Computed values

Calculations on the 121Sb Mössbauer spectrum of LiTl3Sb2Se6 (C2/m) with r²SCAN+rVV10 yield a Sb IS vs. InSb of -5.54 mm/s, a Sb quadrupole coupling constant of 0.16 mm/s, a main component V$_{zz}$ of the EFG tensor at Sb of 0.37 ×10²¹ V/m² and an electric field gradient asymmetry η at the antimony nucleus of 1.

Calculations on Zr$_2$Y$_2$O$_7$ (Fd$\bar{3}$m) with HSE yield a calculated minimum direct band gap of 4.527 eV.

Calculations on ZnY$_2$S$_4$ thiospinel (300 K) with r²SCAN yield a frequency ω at which the normalized cumulative κ$_L$ reaches 50% of 33 cm⁻¹ and a frequency ω at which the normalized cumulative κ$_L$ reaches 90% of 89 cm⁻¹.

Calculations on BiLiNa$_2$ (P6$_3$/mmc) with vdW-DF3-opt1 yield a formation energy of -0.5 eV atom⁻¹.

Calculations on TiZnO$_3$ (Cmc2$_1$) with rigid-ion Morse (force field) (remark: doubtful: it relaxed to a cell whose proportions differ from the given one's by over 8%) yield a frequency of the lowest Γ-point optical mode (negative values denote imaginary frequencies) of 65.06 cm⁻¹.

Calculations on Ca2CrTiO6 (P21/c) with r²SCAN+U yield a mean net atomic charge of Ca from Bader analysis of 1.60 e, a mean net atomic charge of Cr from Bader analysis of 2.10 e, a mean net atomic charge of Ti from Bader analysis of 2.36 e and a mean net atomic charge of O from Bader analysis of -1.28 e.

Calculations on a neutral vacant Pt site (4-fold site) in Pt$_2$BaAs$_2$ (I4/mmm) (supercell of 30 atoms) with vdW-DF3-opt2 yield a density of states within about 0.4 eV of the Fermi energy of 0.366 states/eV per atom.

Calculations on F incorporated on the Te sublattice in NbAu$_3$Te$_4$ (P$\bar{4}$3m) with HSE yield an E(+/0) - E$_{VBM}$ of 0.87 eV, an E$_{CBM}$ - E(+/0) of 0.70 eV, an E(0/-) - E$_{VBM}$ of 1.39 eV and an E$_{CBM}$ - E(0/-) of 0.19 eV.